First-principles data

| formula | space group | system | method | remark | result |
|---|---|---|---|---|---|
| SC16 GaAs | Pa-3 | - | GGA-PBEsol | - | lowest optical phonon at the zone centre (negative if imaginary) 60.69 cm⁻¹ |
| rhombohedral SrLa<sub>2</sub>SnO<sub>6</sub> | R3, no. 146 | - | MACE-MPA-0 (machine-learned potential) | - | lowest optical phonon at the zone centre (negative if imaginary) 102.4 cm⁻¹ |
| orthorhombic NiS<sub>2</sub> (nickel disulphide) | Pnnm, no. 58 | lattice parameters set to NiSe<sub>2</sub> values | PET-OMat-S (machine-learned potential) | - | lowest optical phonon at the zone centre (negative if imaginary) 89.20 cm⁻¹ |
| Mg4S2SeTe | R3m | - | GGA-PBEsol | - | lowest optical phonon at the zone centre (negative if imaginary) 31.83 cm⁻¹ |
| CaZr2Ir2 | I4/mmm | - | HSE | - | lowest optical phonon at the zone centre (negative if imaginary) 102.3 cm⁻¹ |
| orthorhombic TlPSSe<sub>2</sub> | Immm, no. 71 | - | B3PW91 | - | lowest optical phonon at the zone centre (negative if imaginary) 14.23 cm⁻¹ |
| cubic TiNbF<sub>6</sub> | Fm-3m, no. 225 | - | r²SCAN | doubtful: the run may have ended in a false, metastable or unconverged electronic or spin state | lowest optical phonon at the zone centre (negative if imaginary) -1119 cm⁻¹ |
| tetragonal YSc<sub>2</sub>InN | P4/mmm, no. 123 | +1.5% strain along [110], no Poisson relaxation | GGA-PBEsol | - | lowest optical phonon at the zone centre (negative if imaginary) 111.2 cm⁻¹ |
| SrPb2O2I2 | C2/m | +3% biaxial strain in the (001) plane | r²SCAN+rVV10 | - | lowest optical phonon at the zone centre (negative if imaginary) 33.79 cm⁻¹ |
| BaRh2Sb2 | I4/mmm | - | r²SCAN | - | lowest optical phonon at the zone centre (negative if imaginary) 79.40 cm⁻¹ |
| C5H8F4N2O | C2/c | at 1 GPa | rVV10 | - | lowest optical phonon at the zone centre (negative if imaginary) 44.64 cm⁻¹ |
| orthorhombic Ga<sub>3</sub>Al<sub>2</sub>AsSb<sub>4</sub> | Imm2, no. 44 | - | GGA-PBEsol | - | lowest optical phonon at the zone centre (negative if imaginary) 44.37 cm⁻¹ |
| tetragonal Ba<sub>2</sub>ZrTiN<sub>4</sub> | P4mm, no. 99 | +2.4% isotropic strain within the (001) plane | r²SCAN | - | lowest optical phonon at the zone centre (negative if imaginary) 77.37 cm⁻¹ |
| cubic Li<sub>2</sub>AuCl | Fm-3m, no. 225 | - | PET-OMat-S (machine-learned potential) | - | lowest optical phonon at the zone centre (negative if imaginary) -47.70 cm⁻¹ |
| PbBaF6 | R-3m | on the lattice of BaSnF6 | GGA-PBEsol | - | lowest optical phonon at the zone centre (negative if imaginary) -75.14 cm⁻¹; mean electronic relative permittivity 2.766; long-wavelength refractive index (mean over directions) 1.663; birefringence (extraordinary less ordinary index) 0.078 |
| tetragonal MgIrZn<sub>2</sub> | P4/mmm, no. 123 | - | GGA-PBEsol | - | lowest optical phonon at the zone centre (negative if imaginary) 130.8 cm⁻¹ |